Simulation summary

compound  symmetry  system  functional  remark  result  expt.
wurtzite MgTe  P63mc  -  BLYP  -  E_f -1.08 eV atom⁻¹  formation enthalpy = -208 kJ/mol (wurtzite (B4), 298 K)
AsCa4OSb  I4mm  at 600 kelvin  r2SCAN  -  median phonon MFP for thermal transport 15 nm; median speed of heat-carrying phonons 2.9 km s⁻¹; median phonon scattering time for heat-carrying modes 5.0 ps  -
AuCl2I  Pnma  -  r²SCAN+rVV10  -  EFG Vzz (I) -100 ×10²¹ V/m²; I-site field-gradient asymmetry parameter 0.37; unsigned quadrupole coupling constant (QCC) of I 1668 MHz; position of the highest-frequency peak in the iodine NQR spectrum 488 MHz; EFG Vzz (Cl) 27.4 ×10²¹ V/m²; Cl-site field-gradient asymmetry parameter 0.25  -
InMg2N  R-3m  -  PET-OMat-S (machine-learned potential)  -  lowest optical-branch frequency at the BZ center (negative for an imaginary mode) 40.69 cm-1  -
Mg3(PO4)2·8H2O  C2/c  -  r²SCAN+rVV10  -  H–O nearest-neighbor distance 0.98 Å; P–O nearest-neighbor distance 1.54 Å; Mg–O nearest-neighbor distance 2.02 Å  -
BaBr6K4  Cmcm  -  r²SCAN+rVV10  -  energy separation ΔE to the next valence band 0.00 eV  -
HfPtSe6Sn  R3  -  PET-OMat-S+D3(BJ) (machine-learned potential)  -  elastic constant C44 14.42 GPa; Poisson's ratio (Voigt–Reuss–Hill average) 0.384  -
KTi(SO4)2·H2O  P21/m  -  r²SCAN+U  -  average partial charge on potassium by Bader partitioning 0.90 e; average partial charge on titanium by Bader partitioning 2.17 e; average partial charge on hydrogen by Bader partitioning 0.66 e; average partial charge on sulfur by Bader partitioning 4.09 e; average partial charge on oxygen by Bader partitioning -1.40 e  -
NbNiY  Pmmn  -  r2SCAN  -  400–700 nm absorption cross section per volume of a sphere in water in the small-particle limit 14 μm²/μm³; 700–1350 nm absorption cross section per volume of a sphere in water in the small-particle limit 3.9 μm²/μm³  -
Ni6Pt5W  Immm  -  r2SCAN  -  average atomic basin volume of tungsten from Bader analysis 13.0 Å³; average atomic basin volume of nickel from Bader analysis 10.1 Å³; average atomic basin volume of platinum from Bader analysis 16.4 Å³  -
AgCuHgSnS4  I-4  -  r2SCAN  -  ⟨ωph⟩ 169 cm-1; θD (from mean phonon frequency) 325 K; maximum phonon gap 68 cm-1; ZPVE 31.5 meV per atom; isochoric specific heat capacity (298 K) 0.299 J/(g K)  -
largely disordered CaNb on amorphous HfSiO4 with 7 O/nm² between them  -  -  r2SCAN  a learned potential made the glass; this method failed its lab check  eWF 3.509 eV  -
BaS4Tb2  Pnma  Cl on the S site (Cl_S), crystallographic site 4c, frac. coords. [0.48, 0.25, 0.28]  r²SCAN+rVV10 with HSE06 band edges  4f levels left out  (0/+) thermodynamic transition level above the valence band edge 2.55 eV; donor ionization energy (0/+) 0.03 eV  -
TaTi gate electrode on HfO2  -  -  r2SCAN  a learned potential made the glass  Φm,vac (separated metal slab) 3.69 eV; work of adhesion Wad for rigid separation 3.92 J m⁻²  -
Au5Zr  C2/m  -  r2SCAN  -  computed band gap including spin-orbit coupling 0.00 eV  -
InScZr2  I4/mmm  -  r2SCAN  -  rigidity modulus 46 GPa; modulus of elasticity in tension 117 GPa  -
Sb(0001) on top of MgSiN2(100)  -  -  r²SCAN+rVV10 with HSE06 band edges  -  electron Schottky barrier 3.21 eV  -
AlBiIrO6  P-31c  at 600 kelvin  r2SCAN  -  phonon thermal conductivity along the a axis 2.5 W/(m K); lattice contribution to the b-axis thermal conductivity 2.5 W/(m K); c-axis phonon thermal conductivity kph 2.2 W/(m K)  -
Na4HgF7  Cm  -  HSE06  -  computed bandgap Eg for a single spin orientation 4.51 eV  -
In3LaPt3  P63/m  -  r2SCAN  -  average atomic basin volume of lanthanum from Bader analysis 20.8 Å³; average atomic basin volume of platinum from Bader analysis 24.4 Å³; average atomic basin volume of indium from Bader analysis 22.6 Å³  -
Ga3PdY  Pnma  -  r2SCAN  -  ε′(633 nm) 1.8; imaginary part of the dielectric constant at a wavelength of 633 nm 22  -
SnSr3Te4  P4/mmm  -  r²SCAN + spin-orbit coupling  The undoped crystal's own electrons and holes change the coefficient by 10 μV/K or more up to 10¹⁸ per cm³ at 900 K, and the second set's often at heavier doping and lower temperature too. Those values hang on the gap, and on giving electrons and holes the same relaxation time. r2SCAN usually makes a gap too narrow. HSE06 gives these bands a gap of 1.06 eV  intrinsic Saa(600 K) 36 μV/K; intrinsic Saa(900 K) -13 μV/K; thermopower S (undoped, c direction, 600 K) -812 μV/K  -
Cu2ZnSiTe2Se2  C2  (001) surface, ending in half a plane of Zn over Te, from the bulk band edges  HSE06  -  surface ionization energy 5.40 eV  -
CaO4Pt2  P42/mmc  -  r2SCAN  -  ħω_p 2.96 eV; Fermi-surface rms average of vF 2.57 ×10⁵ m/s; λ × ρ0 18.8 ×10⁻¹⁶ Ω m²; smallest intraband plasma frequency 2.38 eV; largest intraband plasma frequency 3.22 eV; ρ0λ along the best axis 18.1 ×10⁻¹⁶ Ω m²  -